r²SCAN gives Pr2Pt3Si5 (space group Ibam) a conventional cell volume (Z = 4) of 710.8 Å³ and a volume per atom of 17.77 Å³.
HSE12s+SOC gives Zr3AgAl3Si2 (space group P-62m) a cell volume of 155.3 Å³ and a number of atoms in the cell of 9.
rigid-ion Morse (force field) gives CaSrSn2O6 (space group P4/mmm) a conventional cell volume of 132.0 Å³, a number of atoms in the cell of 10 and a volume per atom of 13.20 Å³.
r²SCAN predicts that MnFe2Co3 (space group Cmmm) has a unit cell volume of 139.3 Å³ and a number of atoms in the cell of 12.
PBEsol gives SnZnTe2 (space group R-3m) a unit cell volume (hexagonal axes) of 317.7 Å³ and a number of atoms in the cell of 12.
LDA gives PbFCl (space group F-43m) a volume of the unit cell (12 atoms) of 262.7 Å³.
PBEsol predicts that Zr2FeSi2 (space group C2/m) has a volume of the conventional unit cell of 313.9 Å³, a number of formula units Z of 4 and a volume per atom of 15.70 Å³.
r2SCAN+U gives MnWO3Cl2 (space group Cmcm) a volume of the unit cell (28 atoms) of 506.2 Å³.
optPBE-vdW gives TiTe3 (space group P21/m) a unit cell volume of 227.9 Å³, a number of formula units Z of 2 and a volume per atom of 28.49 Å³.
MS0 gives Ba2SeTe (space group R-3m) a volume of the conventional unit cell (hexagonal axes) of 484.8 Å³, a number of atoms in the cell of 12 and a volume per atom of 40.40 Å³.
PBE gives Si6C5Ge (space group Cm) a cell volume V of 286.3 Å³ and a number of formula units Z of 2.
PBEsol predicts that ScZrBi (space group P4/nmm) has a volume of the conventional unit cell of 141.6 Å³ and a number of formula units Z of 2.
PET-MAD-S 1.6 (machine-learned potential) predicts that Ba2YAu5S6 (space group C2/m) has a unit-cell volume of 655.4 Å³ and a number of formula units Z of 2.
r2SCAN+D3(BJ) predicts that In3BP4 (space group Amm2) has a unit-cell volume (Z = 2) of 345.0 Å³.
rev-vdW-DF2 predicts that ZrPb (space group Cmcm) has a unit cell volume of 197.3 Å³ and a number of atoms in the cell of 8.
PET-OMat-S (machine-learned potential) predicts that B3NAs2 (space group P3m1) has a cell volume V (12 atoms) of 136.7 Å³.